DFT results

Task: estimate the Eliashberg theory (on r²SCAN's linear response, with PBEsol's spin-orbit correction) result for Cu1 Hf1 Nb2 (space group No. 12) (spin-orbit: if heavy).
Answer: r2SCAN superconducting transition temperature from isotropic Eliashberg theory including any spin-orbit correction 12.5 K, r2SCAN superconducting critical temperature from the anisotropic Eliashberg equations with any spin–orbit coupling (SOC) correction applied 13.1 K, electron-phonon coupling constant λ 1.17, ω_log (r2SCAN, with any SOC correction) 13.7 meV, γ (r2SCAN, with SOC correction if any) 21.00 mJ/(mol K²) and clean-limit λ_L (r2SCAN, SOC-corrected where applicable) 60 nm